Computed values

Crystal & Space group & Functional & Result \\
\hline
KZnAs & P63/mmc & PBEsol & Hill-averaged shear modulus GH 24.97 GPa; E_Hill 60.66 GPa; C11 108.5 GPa; C12 32.13 GPa; C13 9.40 GPa \\
Hf4CN3 & Pm-3m, #221 & PET-OMAD-S (machine-learned potential) & Hill-averaged shear modulus GH 170.1 GPa; E_Hill 419.0 GPa; maximum phonon frequency at Γ (simulation cell) 586.6 cm-1; mixing energy relative to HfC and HfN in the Fm-3m structure -51.66 meV/atom; ν (Hill average) 0.232; longitudinal acoustic velocity (polycrystalline average) 5.945 km s⁻¹ \\